Calculated properties

r2SCAN gives 15R-SiC an axial strain εa (%) at a volume strain of 1% of 0.33 and a relative change in cell parameter c (%) for a relative volume change of 1% of 0.33.
r²SCAN+rVV10 gives 1T-ZrS2 (space group P-3m1) an axial strain εa (%) at a volume strain of 1% of 0.13 and a relative change in cell parameter c (%) for a relative volume change of 1% of 0.74.
r2SCAN predicts that Ba2Mg(BO3)2 (space group R-3m) has an axial strain εa (%) at a volume strain of 1% of 0.17 and a relative change in cell parameter c (%) for a relative volume change of 1% of 0.67.
r²SCAN+rVV10 gives Bi2OS2 (space group P4/nmm) an axial strain εa (%) at a volume strain of 1% of 0.20 and a relative change in cell parameter c (%) for a relative volume change of 1% of 0.61.